Computed values

We ran r2SCAN+rVV10 on C<sub>4</sub>H<sub>12</sub>CuN<sub>10</sub>O<sub>2</sub> (space group #14) and found that its quadrupole coupling size (O) is 8.06 MHz and its highest NQR line (O) is 2.19 MHz.

When NbCoSi (space group F-43m) is calculated with DFT (PBEsol), the calculated band gap is 0.84 eV.

We ran DFT (r2SCAN) on Sc<sub>3</sub>PdGa<sub>3</sub>Si<sub>2</sub> (space group #189) and found that its mean Bader basin volume (Sc) is 11.4 Å³, its mean Bader basin volume (Pd) is 21.0 Å³, its mean Bader basin volume (Ga) is 16.8 Å³ and its mean Bader basin volume (Si) is 23.1 Å³.

When PrOs<sub>2</sub>Si<sub>2</sub> (space group #139) is calculated with DFT (r2SCAN), the states at the Fermi level is 0.46 per eV per atom.

We ran hybrid DFT (HSE06) on the inner-shell 2p3/2 electrons of Ca atoms in cubic pyrochlore Ca<sub>2</sub>Nb<sub>2</sub>O<sub>7</sub> and found that its binding energy from the valence band top is 343.34 eV.

When TiPd<sub>3</sub>In (space group #12) is calculated with DFT (r2SCAN), the states at the Fermi level is 0.37 per eV per atom.

When Cs2NaNpCl6 (space group I4/m) is calculated with r2SCAN+rVV10, the effective density of valence states at 300 K is 1.1e+21 per cm³ and the distance to the next valence band of its spin is 0.10 eV.

When a neutral Ti-on-Al antisite (site 4 of 6) in TiNbW2Al12 (space group Pmmm) (32-atom cell, from the pure elements) is calculated with DFT (PBEsol), the formation energy is 0.48 eV.

We ran DFT (r2SCAN) on NpCu4Al8 (space group I4/mmm) and found that its electrons per atom (filled shells, Np 6d) is 3.1, its band centre from the Fermi level (filled shells, Np 6d) is -3.17 eV, its electrons per atom (filled shells, Np 5f) is 4.2, its band centre from the Fermi level (filled shells, Np 5f) is -1.16 eV, its electrons per atom (filled shells, Cu 3d) is 9.7 and its band centre from the Fermi level (filled shells, Cu 3d) is -4.28 eV.

When Ga<sub>3</sub>Al<sub>2</sub>N<sub>2</sub>P<sub>3</sub> (space group #119) is calculated with DFT (r2SCAN), the lattice constant a is 3.587 Å and the lattice constant c is 24.94 Å.

When Y<sub>2</sub>AgAu<sub>3</sub> (space group #164) is calculated with DFT (r2SCAN), the states at Fermi level with spin-orbit coupling is 0.54 per eV per atom.

When MoPd<sub>5</sub>Au<sub>4</sub> (space group #123) is calculated with DFT (r2SCAN), the absorption of a small sphere in water (400 to 700 nm) is 16 μm²/μm³ and the absorption of a small sphere in water (700 to 1350 nm) is 3.9 μm²/μm³.

When ordered Zn<sub>0.625</sub>Cd<sub>0.375</sub>S (space group #8) is calculated with hybrid DFT (HSE06), the calculated band gap is 2.81 eV.

We ran hybrid DFT (HSE06) on BiSbTe4 (space group P3m1) and found that its calculated least direct gap is 0.79 eV.

We ran r2SCAN+rVV10 on Au<sub>2</sub>InSbSe<sub>4</sub> (space group #1) (at 300 K) and found that its lattice thermal conductivity is 0.47 W/(m K), its isotopically pure lattice thermal conductivity is 0.47 W/(m K), its lattice thermal conductivity in 100 nm grains is 0.40 W/(m K), its lattice thermal diffusivity is 0.33 mm²/s, its isochoric heat capacity is 1.42 MJ/(m³ K) and its heat capacity weighted anharmonic linewidth percent of frequency is 4.8.

We ran hybrid DFT (HSE06) on Sc<sub>2</sub>Au<sub>2</sub>CuAg (space group #139) and found that its formation energy is -0.59 eV per atom.

When Ti<sub>2</sub>Ag<sub>3</sub> (space group #139) is calculated with DFT-LDA, the density of states within about 0.2 eV of the Fermi level is 1.117 states/eV per atom, the spin polarisation near the Fermi level is -0.25 % and the largest spin moment on one atom is 0.564 μB.

When Zr<sub>2</sub>S (space group #194) is calculated with DFT (r2SCAN), the bulk modulus is 125 GPa.

We ran DFT (r2SCAN) on Zr<sub>4</sub>CoPdP<sub>2</sub> (space group #6) (remark: metallic, and in good metals electrons carry most of the heat) and found that its bulk over shear modulus is 1.95, its longitudinal sound speed is 6.03 km/s, its transverse sound speed is 3.33 km/s, its mean sound speed is 3.71 km/s, its Debye temperature is 426 K and its minimum lattice thermal conductivity is 1.0 W/(m K).

We ran DFT (r2SCAN) on Ni<sub>3</sub>Pt<sub>4</sub> (space group #146) and found that its volume is 13.6 Å³ per atom.

We ran DFT (r2SCAN) on Ir<sub>4</sub>PtAl<sub>5</sub> (space group #123) and found that its elastic constant (C11) is 424 GPa, its elastic constant (C12) is 118 GPa, its elastic constant (C13) is 198 GPa, its elastic constant (C33) is 286 GPa, its elastic constant (C44) is 122 GPa and its elastic constant (C66) is 124 GPa.

We ran DFT (r2SCAN) on Ba<sub>2</sub>InGe (space group #38) and found that its quadrupole coupling size (Ge) is 26.7 MHz and its highest NQR line (Ge) is 4.24 MHz.

We ran DFT (r2SCAN) on Sc<sub>10</sub>Sn<sub>3</sub>Bi<sub>3</sub> (space group #189) and found that its bulk modulus is 73 GPa.

When LiZrO(PO4) (space group C2/c) is calculated with DFT (r2SCAN), the hole mass (along c) is 0.28 m_e.